{"compound": "PtNiAu2", "space_group": "P2/m, monoclinic", "method": "DFT-PBE", "remark": "doubtful", "conventional cell volume [Å³]": 188.8, "number of atoms in the cell": 12}
{"compound": "NiPd3Ag", "space_group": "C2/c, monoclinic", "method": "SevenNet-l3i5 (machine-learned potential)", "conventional cell volume (20 atoms) [Å³]": 300.8}
{"compound": "Ba2LaAs2Cl", "space_group": "P-3m1", "method": "hybrid DFT (HSE06)", "conventional cell volume [Å³]": 204.6, "number of atoms in the cell": 6}
{"compound": "HgAl2Te4", "space_group": "P-42m", "method": "SCAN0", "conventional cell volume (Z = 1) [Å³]": 223.3}
{"compound": "PdIn4", "space_group": "C2/m, monoclinic", "method": "DFT-PBEsol", "conventional cell volume (10 atoms) [Å³]": 225.2}
{"compound": "Sr2NbWN5", "space_group": "Cmc2_1, orthorhombic", "method": "DFT (r2SCAN)", "conventional cell volume [Å³]": 542.9, "number of atoms in the cell": 36}
{"compound": "Ti3Nb2WN6", "space_group": "Cmmm, orthorhombic", "method": "PET-OMat-S (machine-learned potential)", "conventional cell volume [Å³]": 246.6, "number of atoms in the cell": 24}
{"compound": "Pd5Al3", "space_group": "Cmmm, orthorhombic", "method": "DFT-PBEsol", "conventional cell volume [Å³]": 225.9, "number of atoms in the cell": 16, "volume per atom [Å³]": 14.12}
{"compound": "Sr4Te3", "space_group": "R-3m", "method": "LC-ωPBE", "conventional cell volume (hexagonal axes, Z = 3) [Å³]": 854.8, "volume per atom [Å³]": 40.70}
{"compound": "Nb5Pt", "space_group": "C2/m, monoclinic", "method": "DFT-PBEsol", "conventional cell volume [Å³]": 205.0, "number of formula units Z": 2}
{"compound": "Co3Ru2", "space_group": "P4/mmm", "method": "DFT-PBEsol", "conventional cell volume [Å³]": 114.9, "number of formula units Z": 2, "volume per atom [Å³]": 11.49}
{"compound": "ZrAs2O6F2", "space_group": "P-3m1, trigonal", "method": "r2SCAN+D3(BJ)", "conventional cell volume (Z = 1) [Å³]": 162.8}
{"compound": "Pb4CdSe2Te3", "space_group": "R3m", "method": "GAM", "conventional cell volume (hexagonal axes, Z = 3) [Å³]": 1105, "volume per atom [Å³]": 36.83}
{"compound": "Hf3Co2CuAu2", "space_group": "Ama2, orthorhombic", "method": "PET-OMat-S (machine-learned potential)", "conventional cell volume (32 atoms) [Å³]": 529.1, "volume per atom [Å³]": 16.54}
{"compound": "half-Heusler HfNiSn", "method": "DFT (r2SCAN)", "conventional cell volume (12 atoms) [Å³]": 224.5, "volume per atom [Å³]": 18.71}
{"compound": "Au4PdSn3", "space_group": "Pmm2", "method": "hybrid DFT (HSE06)", "conventional cell volume (8 atoms) [Å³]": 173.0}
{"compound": "Cs2InCoF6", "space_group": "Fm-3m, cubic", "method": "DFT-PBEsol", "remark": "doubtful", "conventional cell volume (Z = 4) [Å³]": 666.6}
{"compound": "LaAu2Ge2", "space_group": "I4/mmm", "method": "SCAN", "conventional cell volume (10 atoms) [Å³]": 205.5}
{"compound": "MgPd15Bi4", "space_group": "P4/mmm, tetragonal", "method": "DFT (r2SCAN)", "conventional cell volume (20 atoms) [Å³]": 336.4}
{"compound": "H2Se", "space_group": "P42nm", "method": "rev-vdW-DF2", "conventional cell volume [Å³]": 99.45, "number of atoms in the cell": 6, "volume per atom [Å³]": 16.57}
{"compound": "Hg4Se3IF", "space_group": "P-43m, cubic", "method": "r2SCAN+rVV10", "conventional cell volume (9 atoms) [Å³]": 258.5, "volume per atom [Å³]": 28.72}
{"compound": "Nb5Fe3", "space_group": "I4/mcm, tetragonal", "method": "DFT (r2SCAN)", "conventional cell volume (32 atoms) [Å³]": 504.0}
{"compound": "rutile GeO2", "method": "PET-OMAD-S (machine-learned potential)", "conventional cell volume [Å³]": 56.52, "number of formula units Z": 2, "volume per atom [Å³]": 9.420}
{"compound": "Fe6TlGe", "space_group": "P4/mmm, tetragonal", "method": "DFT-PBEsol", "conventional cell volume (8 atoms) [Å³]": 100.5, "volume per atom [Å³]": 12.56}